Q: What does r2SCAN give for BaCuSb (space group P63/mmc)?
A: The energy of formation is -0.8 eV/atom.

Q: What does HSE06 give for O on C's site next to interstitial F in 4H-SiC (space group P63mc) (remark: shallow levels aren't counted)?
A: The highest stable charge is 1 e and the lowest stable charge is 0 e.

Task: estimate the r2SCAN+D3(BJ) result for As<sub>2</sub>Se<sub>3</sub> (space group P-3m1) (+0.8% biaxial strain in the (0001) plane).
Answer: lowest optical phonon at the zone centre (negative if imaginary) 22.77 cm⁻¹

Q: What does HSE06 with spin–orbit coupling give for conduction electrons in AgIn<sub>3</sub>P<sub>2</sub>Te<sub>2</sub> (space group P-4m2)?
A: The highest power factor over relaxation time (300 K) is 1.1 ×10¹⁰ W/(m K² s), the highest power factor over relaxation time (600 K) is 4.1 ×10¹⁰ W/(m K² s) and the highest power factor over relaxation time (900 K) is 12 ×10¹⁰ W/(m K² s).

Q: What does HSE06 give for the inner-shell 2p3/2 electrons of Ga atoms in Ga<sub>3</sub>AlP<sub>4</sub> (space group P-43m)?
A: The binding energy from the valence band top is 1113.39 eV.

Task: estimate the r2SCAN+rVV10 with HSE06 band edges result for a substitutional F impurity at the O site in paralaurionite (Pb(OH)Cl) (remark: further charges may be stable).
Answer: transition level above valence band (+1/-1) 2.85 eV and transition level below conduction band (+1/-1) 0.93 eV

Q: What does r2SCAN+U give for Li<sub>2</sub>NiAlO<sub>4</sub> (space group P2/m)?
A: The volume is 8 Å³/atom.

Q: What does LDA give for the (110) surface of Sr<sub>3</sub>PbTe<sub>4</sub> (space group P4/mmm) (13.1 Å film)?
A: The surface ionization energy is 4.8 eV.